zirconium indium carbide (Zr5In2C3) (R-3m, #166), (01-18) face by r²SCAN → surface energy 1.94 J/m²
Co5Si (Pmmn), (001) surface by r²SCAN → surface energy 2.13 J/m²
KBa4Sr3Bi3Te3 (3-1-21) (R3, #146) by r2SCAN+rVV10 → surface energy 0.58 J/m²
triclinic CuV2O6 (100) by r2SCAN+U+rVV10 → surface energy 1.03 J/m²